First-principles data

Within r²SCAN-L, TaRu2Pt (space group I-4m2) is found to have a unit-cell volume (8 atoms) of 120.7 Å³.

Cd3Hg3Se5Te (space group P3m1) was studied in Stillinger-Weber (force field), where its unit-cell volume equals 345.5 Å³, its number of formula units Z equals 1 and its volume per atom equals 28.79 Å³.

Within DFT-HSE06, Cs2PbO3 (space group Cmcm) is found to have a unit-cell volume of 544.3 Å³ and a number of formula units Z of 4.

Within DFT-r2SCAN, NiAgTe (space group F-43m) is found to have a unit-cell volume (12 atoms) of 227.3 Å³ and a volume per atom of 18.95 Å³.

cesium tetrabromoaluminate (space group I41/a) was studied in r²SCAN+rVV10, where its unit-cell volume (Z = 4) equals 908.2 Å³.

Within DFT-r2SCAN, Zr5Ge4 (space group P41212) is found to have a unit-cell volume (Z = 4) of 695.5 Å³.

Within PET-MAD-S 1.6 (machine-learned potential), D022 niobium trialuminide (space group I4/mmm) is found to have a unit-cell volume (8 atoms) of 126.1 Å³.

Within DFT-r2SCAN, Ga7As3Sb4 (space group Cm) is found to have a unit-cell volume (28 atoms) of 731.2 Å³ and a volume per atom of 26.11 Å³.

Within DFT (LDA), FeB-type titanium monosilicide (space group Pnma) is found to have a unit-cell volume of 113.4 Å³, a number of atoms in the cell of 8 and a volume per atom of 14.18 Å³.

Within MACE-MPA-0 (machine-learned potential), CsAuHgTe2 (space group Cmme) is found to have a unit-cell volume (20 atoms) of 794.7 Å³.

Within r²SCAN+U, La3Ga2CrO9 (space group P-3m1) is found to have a unit-cell volume (15 atoms) of 175.1 Å³.

Within DFT-r2SCAN, Ti2TaZn3 (space group P4/mmm) is found to have a unit-cell volume (Z = 1) of 92.88 Å³.